Simulation summary

## Ba3PtO4 (I4/mmm)
r2SCAN results
electron density of states mass: 3.0 m_e
effective density of conduction states at 300 K: 1.3e+20 per cm³
distance to the next conduction band: 0.80 eV
hole mass: 4.6 m_e
hole density of states mass: 12 m_e
effective density of valence states at 300 K: 9.8e+20 per cm³

## cubic antiperovskite Ca₃GeO
r2SCAN results
electron density of states mass: 0.27 m_e
effective density of conduction states at 300 K: 3.6e+18 per cm³
distance to the next conduction band: 0.00 eV
hole mass: 0.11 m_e
hole density of states mass: 0.32 m_e
effective density of valence states at 300 K: 4.5e+18 per cm³

## HfPm₂Rb₂Se₆ (C2/m)
r²SCAN+rVV10 results
electron density of states mass: 0.89 m_e
effective density of conduction states at 300 K: 2.1e+19 per cm³
distance to the next conduction band: 0.26 eV
hole mass: 0.72 m_e
hole density of states mass: 1.4 m_e
effective density of valence states at 300 K: 4.2e+19 per cm³

## CaNbVO6 (P-31c)
r2SCAN results
electron density of states mass: 11 m_e
effective density of conduction states at 300 K: 9e+20 per cm³
distance to the next conduction band: 0.00 eV
hole mass: 3.1 m_e
hole density of states mass: 8.5 m_e
effective density of valence states at 300 K: 6.2e+20 per cm³

## RbCeO₅As (C2/c)
r2SCAN results
electron density of states mass: 50 m_e
effective density of conduction states at 300 K: 8.8e+21 per cm³
distance to the next conduction band: 0.00 eV
hole mass: 2.0 m_e
hole density of states mass: 8.7 m_e
effective density of valence states at 300 K: 6.5e+20 per cm³

## C₈H₁₀ClN₃O (P1̄)
r²SCAN+rVV10 results
electron density of states mass: 6.2 m_e
effective density of conduction states at 300 K: 3.9e+20 per cm³
distance to the next conduction band: 0.20 eV
hole mass: 14 m_e
hole density of states mass: 12 m_e
effective density of valence states at 300 K: 1.1e+21 per cm³

## NbBaF₇ (Pa3̄)
r2SCAN results
electron density of states mass: 29 m_e
effective density of conduction states at 300 K: 4e+21 per cm³
distance to the next conduction band: 0.00 eV
distance to the next valence band: 0.00 eV

## C₁₈H₃₄N₄O₁₀U (P1̄)
r²SCAN+rVV10 results
electron density of states mass: 34 m_e
effective density of conduction states at 300 K: 4.9e+21 per cm³
distance to the next conduction band: 0.01 eV
hole mass: 5.8 m_e
hole density of states mass: 5.5 m_e
effective density of valence states at 300 K: 3.3e+20 per cm³